{"formula": "trigonal H1 Si1", "sg": "P3̄m1", "case": "sheet, 1L", "xc": "r²SCAN+D3(BJ)", "cleavage energy Ecl [J m⁻²]": 0.16}
{"formula": "rhombohedral Ga1 Se1 Te1 Tl1", "sg": "R3m", "case": "sheet, 4-layer stack", "xc": "r²SCAN+D3(BJ)", "remark": "doubtful: it includes the strain energy of another functional's geometry", "cleavage energy Ecl [J m⁻²]": 0.27}
{"formula": "monoclinic S3 Se1 W2", "sg": "Cm", "case": "sheet, 2-layer stack", "xc": "PET-MAD-S 1.6+D3(BJ) (machine-learned potential)", "cleavage energy Ecl [J m⁻²]": 0.54}
{"formula": "2H-TaS2", "sg": "P63/mmc", "case": "sheet, 2 layers", "xc": "LDA", "cleavage energy Ecl [J m⁻²]": 0.40}
{"formula": "monoclinic Ge2 S1 Se1", "sg": "P2₁/m", "case": "sheet, 2-layer stack", "xc": "rev-vdW-DF2", "cleavage energy Ecl [J m⁻²]": 0.53}
{"formula": "rhombohedral S1 Sb2 Se1 Te1", "sg": "R3m", "case": "sheet, 3-layer stack", "xc": "PBE+D3(BJ)", "cleavage energy Ecl [J m⁻²]": 0.56}
{"formula": "CdCl2", "sg": "R-3m", "case": "sheet, 4 layers", "xc": "PBE+D3(BJ)", "cleavage energy Ecl [J m⁻²]": 0.20}
{"formula": "rhombohedral GeSe", "sg": "R3m", "case": "sheet, 1 layer", "xc": "rev-vdW-DF2", "cleavage energy Ecl [J m⁻²]": 0.49}
{"formula": "BiTeCl", "sg": "P63mc", "case": "sheet, 1 layer", "xc": "SevenNet-0+D3(BJ) (machine-learned potential)", "cleavage energy Ecl [J m⁻²]": 0.24}
{"formula": "monoclinic S3 Sb4 Te3", "sg": "C2/m", "case": "sheet, 2-layer stack", "xc": "PBE+D3(BJ)", "cleavage energy Ecl [J m⁻²]": 0.40}
{"formula": "rhombohedral gallium(II) sulfide (GaS)", "sg": "R3̄m", "case": "sheet, 1L", "xc": "CHGNet 0.3.0+D3(BJ) (machine-learned potential)", "cleavage energy Ecl [J m⁻²]": 0.38}
{"formula": "1T-platinum diselenide", "case": "sheet, 4-layer stack", "xc": "rev-vdW-DF2", "cleavage energy Ecl [J m⁻²]": 0.47}
{"formula": "BN", "sg": "Fmm2", "case": "sheet, 3 layers", "xc": "non-SCC DFTB+LJ (tight binding)", "remark": "doubtful: it includes the strain energy of another functional's geometry", "cleavage energy Ecl [J m⁻²]": 0.63}
{"formula": "rhombohedral Cd1 Pb1 Te2", "sg": "R3m", "case": "sheet, 2-layer stack", "xc": "PBE+D3(BJ)", "cleavage energy Ecl [J m⁻²]": 0.35}
{"formula": "CdZnBr4", "sg": "C2/m", "case": "sheet, 1 layer", "xc": "PET-OMAD-S+D3(BJ) (machine-learned potential)", "cleavage energy Ecl [J m⁻²]": 0.32}
{"formula": "SnCuO2", "sg": "P4mm", "case": "sheet, 2 layers", "xc": "PBE+D3(BJ)", "cleavage energy Ecl [J m⁻²]": 0.39}
{"formula": "monoclinic Mo1 S4 W1", "sg": "Pm", "case": "sheet, 1L", "xc": "PBE+D3(BJ)", "cleavage energy Ecl [J m⁻²]": 0.54}
{"formula": "2H-niobium disulfide", "sg": "P6₃/mmc", "case": "sheet, 1L", "xc": "rVV10", "cleavage energy Ecl [J m⁻²]": 0.44}
{"formula": "trigonal Bi1 Cl1 Nb1", "sg": "P3m1", "case": "sheet, 1L", "xc": "PBE+D3(BJ)", "cleavage energy Ecl [J m⁻²]": 0.47}
{"formula": "monoclinic Bi3 Sb1 Te6", "sg": "Cm", "case": "sheet, 2-layer stack", "xc": "MACE-MPA-0+D3(BJ) (machine-learned potential)", "cleavage energy Ecl [J m⁻²]": 0.48}
{"formula": "rhombohedral In2 S1 Se1", "sg": "R3m", "case": "sheet, 1L", "xc": "PBE+D3(BJ)", "cleavage energy Ecl [J m⁻²]": 0.30}
{"formula": "BiSbSeTe2", "sg": "R3m", "case": "sheet, 2 layers", "xc": "PBE+D3(BJ)", "cleavage energy Ecl [J m⁻²]": 0.49}
{"formula": "monoclinic Ga1 In2 S1 Se2", "sg": "Cm", "case": "sheet, 2-layer stack", "xc": "PBE+D3(BJ)", "cleavage energy Ecl [J m⁻²]": 0.30}
{"formula": "monoclinic indium monoselenide", "sg": "C2/m", "case": "sheet, 3-layer stack", "xc": "r²SCAN+D3(BJ)", "cleavage energy Ecl [J m⁻²]": 0.42}
{"formula": "WSSe", "sg": "P-3m1", "case": "sheet, 3 layers", "xc": "PBE+D3(BJ)", "cleavage energy Ecl [J m⁻²]": 0.57}
{"formula": "monoclinic Bi2 Sb4 Se3 Te6", "sg": "C2/m", "case": "sheet, 1L", "xc": "PBE+D3(BJ)", "cleavage energy Ecl [J m⁻²]": 0.43}
{"formula": "tetragonal Br2 Cu1 Li1", "sg": "P4̄m2", "case": "sheet, 4-layer stack", "xc": "SevenNet-l3i5+D3(BJ) (machine-learned potential)", "cleavage energy Ecl [J m⁻²]": 0.35}
{"formula": "rhombohedral bismuth selenide", "case": "sheet, 1L", "xc": "MACE-MPA-0+D3(BJ) (machine-learned potential)", "cleavage energy Ecl [J m⁻²]": 0.37}
{"formula": "MoW3S8", "sg": "R3m", "case": "sheet, 1 layer", "xc": "SevenNet-0+D3(BJ) (machine-learned potential)", "cleavage energy Ecl [J m⁻²]": 0.54}
{"formula": "As2Te3", "sg": "C2/m", "case": "sheet, 2 layers", "xc": "CHGNet 0.3.0+D3(BJ) (machine-learned potential)", "cleavage energy Ecl [J m⁻²]": 0.60}
{"formula": "monoclinic In4 S1 Se3", "sg": "C2/m", "case": "sheet, 1L", "xc": "r²SCAN+D3(BJ)", "cleavage energy Ecl [J m⁻²]": 0.25}
{"formula": "hexagonal niobium diselenide (NbSe₂)", "sg": "P6₃/mmc", "case": "sheet, 1L", "xc": "LDA", "cleavage energy Ecl [J m⁻²]": 0.36}